First-principles data

## In3SnBi2 (C2/c)
r²SCAN+rVV10 results
EFG V_zz (Sn): -10.1 ×10²¹ V/m²
EFG asymmetry parameter η at the Sn site: 0.05
EFG V_zz (Bi): -21.9 ×10²¹ V/m²
EFG asymmetry parameter η at the Bi site: 0.80
unsigned quadrupole coupling constant (QCC) of Bi: 223 MHz
position of the highest-frequency peak in the bismuth NQR spectrum: 35.2 MHz

## HgIn4P4S (R3m, rhombohedral)
r²SCAN+rVV10 results
EFG V_zz (S): 2.91 ×10²¹ V/m²
EFG asymmetry parameter η at the S site: 0.00
unsigned quadrupole coupling constant (QCC) of S: 4.88 MHz
position of the highest-frequency peak in the sulfur NQR spectrum: 2.44 MHz

## HfVI6 (P-31m)
r²SCAN+U+rVV10 results
EFG V_zz (Hf): -3.86 ×10²¹ V/m²
EFG asymmetry parameter η at the Hf site: 0.00
unsigned quadrupole coupling constant (QCC) of Hf: 314 MHz
position of the highest-frequency peak in the hafnium NQR spectrum: 67.3 MHz
EFG V_zz (V): -0.02 ×10²¹ V/m²
EFG asymmetry parameter η at the V site: 0.00

## LuCuS2 (Pnma)
r²SCAN results
EFG V_zz (Lu): -1.97 ×10²¹ V/m²
EFG asymmetry parameter η at the Lu site: 0.91
unsigned quadrupole coupling constant (QCC) of Lu: 166 MHz
position of the highest-frequency peak in the lutetium NQR spectrum: 32.5 MHz
EFG V_zz (Cu): -3.24 ×10²¹ V/m²
EFG asymmetry parameter η at the Cu site: 0.18